Computed values

Crystal  Symmetry  Case  Functional  Result
ordered MgGe0.5Si0.5N2  I-4  -  GAM  lowest ω_opt(Γ) (< 0 if imaginary) 270.6 cm-1; mean electronic dielectric constant ε_∞ 4.559; directionally averaged long-wavelength refractive index 2.135; linear birefringence (e-ray index minus o-ray index) 0.075
palladium tin selenide (Pd5SnSe2)  I4/mmm  biaxially strained by +3% in the (001) plane, cell otherwise fixed  r2SCAN+D3(BJ)  lowest ω_opt(Γ) (< 0 if imaginary) 66.15 cm-1